r2SCAN gives NiPd2Te4 (C2/m) a formation energy per atom of -0.3 eV per atom.